Computed values

HoAlO₃ perovskite, at a temperature of 600 K by r²SCAN → lattice thermal conductivity along the a axis 4.8 W/(m K), b-direction phonon thermal conductivity kph 5.9 W/(m K), lattice thermal conductivity along the c axis 5.6 W/(m K)
AlOF in Pnma, No. 62, at a temperature of 300 K by r²SCAN → lattice thermal conductivity along the a axis 6.8 W/(m K), b-direction phonon thermal conductivity kph 5.3 W/(m K), lattice thermal conductivity along the c axis 5.8 W/(m K)
La6MnSn2S14 in P3, at 300 K by r²SCAN → lattice thermal conductivity 1.3 W/(m K), isotopically pure lattice thermal conductivity 1.3 W/(m K), lattice contribution to the thermal conductivity with 100 nm grains 0.95 W/(m K), lattice heat diffusivity 0.86 mm²/s, heat capacity at constant volume (Cv) 1.57 MJ/(m³ K), heat-capacity-weighted anharmonic linewidth (% of frequency) 3.0
CrThS₃ in Pnma, No. 62, at a temperature of 300 K by r²SCAN → lattice thermal conductivity along the a axis 1.4 W/(m K), b-direction phonon thermal conductivity kph 1.9 W/(m K), lattice thermal conductivity along the c axis 1.3 W/(m K)
CrO(SeO₄) in P1̄, No. 2, at a temperature of 300 K by r²SCAN → lattice thermal conductivity along the a axis 4.3 W/(m K), b-direction phonon thermal conductivity kph 4.4 W/(m K), lattice thermal conductivity along the c axis 6.4 W/(m K)
delafossite CuScO₂ in R3̄m, No. 166, at a temperature of 600 K by r²SCAN → lattice thermal conductivity 9.7 W/(m K), isotopically pure lattice thermal conductivity 9.7 W/(m K), lattice contribution to the thermal conductivity with 100 nm grains 6.7 W/(m K), lattice heat diffusivity 3.2 mm²/s, heat capacity at constant volume (Cv) 3.04 MJ/(m³ K), heat-capacity-weighted anharmonic linewidth (% of frequency) 4.4
GaF₃ in R3̄c, No. 167, at a temperature of 300 K by r²SCAN → lattice thermal conductivity 12 W/(m K), isotopically pure lattice thermal conductivity 12 W/(m K), lattice contribution to the thermal conductivity with 100 nm grains 8.4 W/(m K), lattice heat diffusivity 4.0 mm²/s, heat capacity at constant volume (Cv) 2.92 MJ/(m³ K), heat-capacity-weighted anharmonic linewidth (% of frequency) 1.9
Sr₂AlVO₅ in Ima2, No. 46, at a temperature of 600 K by r²SCAN+U → lattice thermal conductivity 2.6 W/(m K), isotopically pure lattice thermal conductivity 2.6 W/(m K), lattice contribution to the thermal conductivity with 100 nm grains 2.2 W/(m K), lattice heat diffusivity 0.88 mm²/s, heat capacity at constant volume (Cv) 2.94 MJ/(m³ K), heat-capacity-weighted anharmonic linewidth (% of frequency) 4.6
CaO₂ in Immm, No. 71, at a temperature of 300 K by r²SCAN → lattice thermal conductivity along the a axis 11 W/(m K), b-direction phonon thermal conductivity kph 9.4 W/(m K), lattice thermal conductivity along the c axis 15 W/(m K)
Cu₂MgIn₂S₅ in Cm, No. 8, at a temperature of 300 K by r²SCAN → lattice thermal conductivity along the a axis 5.2 W/(m K), b-direction phonon thermal conductivity kph 6.3 W/(m K), lattice thermal conductivity along the c axis 5.2 W/(m K)
YSbF8 in P21/m, at 300 K by r²SCAN → lattice thermal conductivity along the a axis 1.1 W/(m K), b-direction phonon thermal conductivity kph 1.9 W/(m K), lattice thermal conductivity along the c axis 1.2 W/(m K)
Ba2MnZrSe5 in Cmc21, at 600 K by r²SCAN+rVV10 → lattice thermal conductivity 0.72 W/(m K), isotopically pure lattice thermal conductivity 0.72 W/(m K), lattice contribution to the thermal conductivity with 100 nm grains 0.64 W/(m K), lattice heat diffusivity 0.49 mm²/s, heat capacity at constant volume (Cv) 1.46 MJ/(m³ K), heat-capacity-weighted anharmonic linewidth (% of frequency) 6.7